At the DFT (r2SCAN) level, Ca3Rh3Ge8 [C2/m] shows a DOS(EF) of 0.37 per eV per atom.